Calculated properties

We ran r2SCAN meta-GGA on the (001) surface of tetragonal Y2MnZnC (P4/mmm, tetragonal) (terminated by half a layer of MnZn, with Y2C beneath) and found that its work function is 3.7 eV. When the (11-20) surface of hexagonal Pd2AsTe (P-6m2, hexagonal) (thickness t = 4.0 Å) is calculated with HSEsol (remark: doubtful), the work function is 4.8 eV. We ran HSE06 hybrid DFT on a (100) film of Co3PtNi2 (about 11 Å thick (on the ordered crystal's own axes), with Cu for the outermost Ni) and found that its work function is 4.1 eV. When the (0001) surface of MgAu3Ga2 (P-3m1) is calculated with r2SCAN meta-GGA, the work function is 4.6 eV. When the (001) surface of orthorhombic Y3Si5 (Fdd2, orthorhombic) (terminated by 2 Si, with 3 Y beneath) is calculated with r2SCAN meta-GGA, the work function is 4.5 eV. We ran r²SCAN+SOC on the (11-20) surface of rhombohedral Pt3Ag (R-3m, rhombohedral) (thickness t = 6.9 Å) and found that its work function is 4.7 eV. We ran r2SCAN meta-GGA on the (101) surface of SrIrGe3 (I4mm) (ending in half a plane of Sr over Ge and Ir) and found that its work function is 3.0 eV. We ran r²SCAN-L on the (010) surface of Cu2SnS3 (Imm2) (22.8 Å film) and found that its work function is 4.8 eV.